Computed values

r2SCAN with HSE06 band edges run on zinc rhodate (Fd-3m, no. 227), H_i, under the most favorable growth conditions for the defect finished: formation energy at the VBM for charge state +1 = 0.55 eV, formation energy at the VBM for charge state 0 = 2.48 eV, formation energy at the VBM for charge state -1 = 4.62 eV
r2SCAN with HSE06 band edges run on Ca2BiO2(AsO4) (Cmc2_1, no. 36), Mo_As, under the most favorable growth conditions for the defect finished: formation energy at the VBM for charge state +1 = -1.84 eV, formation energy at the VBM for charge state 0 = 1.14 eV, formation energy at the VBM for charge state -1 = 4.89 eV
r2SCAN with HSE06 band edges run on Zr(PO4)F (C2/c, no. 15), Pm_Zr, under the most favorable growth conditions for the defect (remark: further charges may be stable) finished: formation energy at the VBM for charge state 0 = 2.66 eV, formation energy at the VBM for charge state -1 = 4.46 eV
r2SCAN with HSE06 band edges run on strontium tin oxide (Imma, no. 74), F_O, at (0, 0.25, 0.93), Wyckoff 4e, for the growth condition that minimizes the defect's E_f (remark: further charges may be stable; The perfect crystal gains by a distortion that a defect or a carrier set off in another calculation, so it is probably unstable at 0 K, and these numbers are for the undistorted form) finished: formation energy at the VBM for charge state +1 = -2.17 eV, formation energy at the VBM for charge state 0 = 1.28 eV